{"formula": "SrAg2GeO4", "sg": "I222", "xc": "HSE06 hybrid DFT", "calculated energy band gap [eV]": 1.1}
{"formula": "orthorhombic Pd₃K₂Se₄", "sg": "Fddd, orthorhombic", "xc": "r2SCAN+rVV10", "rms displacement u_rms of K along [100] at T = 298 K [Å]": 0.190, "K rms displacement from equilibrium along b, ⟨u_b²⟩^(1/2), at 298 K [Å]": 0.186, "rms displacement u_rms of Pd along [100] at T = 298 K [Å]": 0.131, "Pd rms displacement from equilibrium along b, ⟨u_b²⟩^(1/2), at 298 K [Å]": 0.135}
{"formula": "monoclinic Ga₂PtY₂", "sg": "C2/m, monoclinic", "xc": "r2SCAN meta-GGA", "ρλ along the worst axis [×10⁻¹⁶ Ω m²]": 55.3}
{"formula": "monoclinic Mo₃WVTa", "sg": "P2₁/m, monoclinic", "xc": "r2SCAN meta-GGA", "DOS at E_F with SOC [per eV per atom]": 0.49}
{"formula": "rhombohedral MnCa₃Cl₈", "sg": "R3̄m, rhombohedral", "xc": "r2SCAN+U+rVV10", "m_e* [m₀]": 1.00}
{"formula": "tetragonal Pt₂TiMgSr", "sg": "I4̄m2, tetragonal", "xc": "HSE06 hybrid DFT", "formation energy [eV per atom]": -0.8}
{"formula": "IrSi3P2", "sg": "P1", "xc": "r2SCAN meta-GGA", "energy above the convex hull [meV per atom]": 84, "E_coh [eV per atom]": 5.08, "mass density [g/cm³]": 5.61, "formation energy per atom including spin-orbit coupling [eV per atom]": -0.423}
{"formula": "monoclinic In₃Ti₄Hf₂", "sg": "C2/m, monoclinic", "xc": "r2SCAN meta-GGA", "net spin moment [μ_B/atom]": 0.0}
{"formula": "hexagonal ordered W₀.₅Mo₀.₅S₂", "sg": "P6̄m2, hexagonal", "case": "interstitial H (Hᵢ)", "xc": "r2SCAN+rVV10 with HSE06 band edges", "remark": "further charges may be stable", "(0/+) donor level above the valence band [eV]": 0.90, "(0/+) donor level below the conduction band [eV]": 0.47}
{"formula": "tetragonal CuBO₂", "sg": "I4̄2d, tetragonal", "xc": "r2SCAN + SOC", "spin splitting ΔE_VB [meV]": 51, "spin splitting of the conduction band [meV]": 0.00}
{"formula": "tetragonal Cd₂OS", "sg": "I4̄2d, tetragonal", "case": "n-type carriers", "xc": "r2SCAN + SOC", "remark": "The undoped crystal's own electrons and holes change the coefficient by 10 μV/K or more up to 10¹⁸ per cm³ at 900 K, and the second set's often at heavier doping and lower temperature too. Those values hang on the gap, and on giving electrons and holes the same relaxation time. r2SCAN usually makes a gap too narrow. HSE06 gives these bands a gap of 1.33 eV", "thermopower S with 1e+18 carriers/cm³ at 300 K [μV K⁻¹]": -220, "thermopower S with 1e+19 carriers/cm³ at 300 K [μV K⁻¹]": -77, "thermopower S with 1e+20 carriers/cm³ at 300 K [μV K⁻¹]": -24}
{"formula": "orthorhombic AgLi₅H₄At₂", "sg": "C222, orthorhombic", "xc": "r2SCAN meta-GGA", "calculated minimum direct energy gap [eV]": 2.130}
{"formula": "orthorhombic AuGeTe", "sg": "Pmn2₁, orthorhombic", "xc": "r2SCAN, from the optical spectrum", "free-carrier plasma energy [eV]": 3.69}
{"formula": "triclinic Sn₂CuAu", "sg": "P1, triclinic", "case": "neutral Cu interstitial (Cuᵢ), 24-atom supercell", "xc": "r2SCAN+D3(BJ)", "electronic density of states near the Fermi level (within about 0.4 eV) [states/eV per atom]": 0.351}
{"formula": "tetragonal Pt₂PdSc₄", "sg": "I4/mmm, tetragonal", "xc": "r2SCAN meta-GGA", "largest atomic magnetic moment [Bohr magnetons]": 0.36, "spontaneous magnetization [T]": 0.00, "absolute value of the spin polarization at E_F [%]": 0.00, "magnetic energy difference ΔE = E_other − E_FM (lowest-energy other order) [meV per magnetic atom]": -8}
{"formula": "tetragonal Ga₂Rh₂Ca", "sg": "P4/mbm, tetragonal", "xc": "r2SCAN meta-GGA", "ρλ along the worst axis [×10⁻¹⁶ Ω m²]": 18.9}